Simulation summary

Q: What does LDA give for CoMoRu₃Ti₃ (space group P4mm, No. 99) (remark: another spin order may be lower)?
A: The total magnetization is 1.49 μB per formula unit.

Q: What does r2SCAN give for MnO₆RuSr₂ (space group P4/m, No. 83)?
A: The total magnetization is 1.0 μB per formula unit.

Task: estimate the revPBE result for Co₃Lu (space group R-3m, No. 166).
Answer: total magnetization 3.8 μB per formula unit

Q: What does r2SCAN+U give for nickel(II) oxide (space group P6₃/mmc, No. 194)?
A: The total magnetization is 0.00 μB per formula unit.

Q: What does r2SCAN give for K₂O₁₁Sb₄ (space group C2/m, No. 12)?
A: The total magnetization is 0.00 μB per formula unit.

Task: estimate the r2SCAN result for TaNiOs (space group P63/mmc).
Answer: total magnetization 0.00 μB per formula unit

Q: What does PBE give for IrPt₂Sn₃U₃ (space group P-62m, No. 189)?
A: The total magnetization is 7.89 μB per formula unit.

Task: estimate the r2SCAN+rVV10 result for AgBi₃PbTe₃ (space group Pm-3m, No. 221).
Answer: total magnetization 0.00 μB per formula unit